DFT results

Crystal	Symmetry	Functional	Bulk modulus [GPa]
In2CO	R-3m	MACE-MPA-0 (machine-learned potential)	115
BaPt(CN)4·4H2O	C2/c	r²SCAN+rVV10	30
LiMgAuSn	F-43m	r2SCAN	71
Ir2CuAl	Fm-3m	MACE-MPA-0 (machine-learned potential)	239